DFT results

Task: estimate the r²SCAN result for tetragonal Ti<sub>2</sub>Pt<sub>2</sub>In (P4<sub>2</sub>/mnm).
Answer: L* 80, CIELAB a* 2, CIELAB b* 2 and CIELAB chroma C* 3

Task: estimate the r2SCAN+rVV10 with HSE06 band edges result for the rhombohedral CaCO<sub>3</sub> (10-14)/orthorhombic Si<sub>2</sub>N<sub>2</sub>O (110) heterointerface.
Answer: hole barrier from CaCO<sub>3</sub> into Si<sub>2</sub>N<sub>2</sub>O -1.53 eV and electron barrier from Si<sub>2</sub>N<sub>2</sub>O into CaCO<sub>3</sub> -1.05 eV

Q: What does r²SCAN give for orthorhombic BaCdO<sub>2</sub> (Pnma)?
A: The ⟨q<sub>Bader</sub>⟩(Ba) is 1.52 e, the ⟨q<sub>Bader</sub>⟩(Cd) is 1.14 e and the ⟨q<sub>Bader</sub>⟩(O) is -1.33 e.

Q: What does r²SCAN give for tetragonal CrGaAl (P4<sub>2</sub>/mmc)?
A: The optical dielectric constant (real part, 633 nm) is 20 and the ε″(633 nm) is 13.

Task: estimate the HISS result for a (010) slab of monoclinic Al<sub>5</sub>NAs<sub>4</sub> (Cm) (t<sub>film</sub> = 5.8 Å) (remark: doubtful: it includes the strain energy of another functional's geometry).
Answer: surface energy 0.85 J/m2

Task: estimate the r2SCAN+U result for triclinic NiFe<sub>5</sub>(PO<sub>4</sub>)<sub>6</sub> (P1).
Answer: total magnetic moment per atom 0.00 μ_B/atom

Q: What does r²SCAN give for orthorhombic Rh<sub>3</sub>AsP (I2<sub>1</sub>2<sub>1</sub>2<sub>1</sub>) (remark: without LO-TO splitting)?
A: The ω<sub>max</sub>(Γ) is 410 cm^-1.

Q: What does HSE give for orthorhombic Cd<sub>3</sub>SeTe<sub>2</sub> (C222) (remark: doubtful)?
A: The calculated min. direct gap is 1.034 eV.